Tl2F5 [C2/c]
functional: r2SCAN
unit-cell volume (28 atoms): 389.2 Å³

Hf1 O9 Pb3 Ti2 [No. 99]
functional: SevenNet-l3i5 (machine-learned potential)
conventional cell volume: 212.4 Å³
number of atoms in the cell: 15

Ni3SeO6 [R3]
functional: SevenNet-0 (machine-learned potential)
remark: not the ground state
unit cell volume (hexagonal axes): 304.0 Å³
number of atoms in the cell: 30

Co3 La1 Ni2 [No. 191]
functional: r2SCAN
unit cell volume: 85.74 Å³
number of atoms in the cell: 6

Bi1 Ca1 Cd1 [No. 139]
functional: BEEF-vdW
volume of the unit cell: 361.1 Å³
number of formula units Z: 4

Ag16Mg7Ga8SnF56 [C2/m]
functional: r2SCAN
cell volume V (Z = 2): 2304 Å³

Y4Bi3PS4 [I-42m]
functional: HSE06
cell volume: 568.0 Å³
number of formula units Z: 2

ordered InP0.5As0.5 [No. 115]
functional: PBE
cell volume V: 224.2 Å³
number of atoms in the cell: 8